Computed values

According to PET-OMat-S (machine-learned potential), In2Ga8As5Sb5 in Cm has a cell volume of 1122 Å³, a number of atoms in the cell of 40 and a volume per atom of 28.05 Å³.
At the PBEsol level, B1 Mg2 Ni6 in Fm-3m shows a cell volume of 400.3 Å³ and a number of atoms in the cell of 36.
According to r²SCAN, KZr3O2N2 in P63/mmc has a cell volume (Z = 2) of 209.8 Å³ and a volume per atom of 13.11 Å³.
According to PBE, rock-salt calcium selenide has a cell volume of 212.2 Å³ and a number of formula units Z of 4.
According to HSE06+D3, Ag1 In3 P2 Te2 in P-4m2 has a cell volume of 226.2 Å³ and a number of atoms in the cell of 8.
According to PBE0, K2 Nb1 O6 Ta1 in Fm-3m has a cell volume of 505.7 Å³ and a number of formula units Z of 4.
At the HSE06 level, N2 Na1 Ta1 in I-42d shows a cell volume of 250.9 Å³ and a number of atoms in the cell of 16.
At the PET-MAD-S 1.6 (machine-learned potential) level, cubic zirconium trialuminide shows a cell volume (Z = 1) of 68.71 Å³.
According to r²SCAN, Al2 C3 Nb2 in C2/m has a cell volume of 163.4 Å³ and a number of atoms in the cell of 14.
At the PET-OMAD-S (machine-learned potential) level, Ga8PAs6Sb in Pmm2 shows a cell volume of 368.4 Å³, a number of formula units Z of 1 and a volume per atom of 23.02 Å³.
At the r²SCAN+rVV10 level, In1 La6 Tl1 in Fm-3m shows a cell volume of 1023 Å³ and a number of atoms in the cell of 32.
At the vdW-DF-C09 level, Cu1 In1 Pb2 in P4/mmm shows a cell volume (4 atoms) of 97.40 Å³.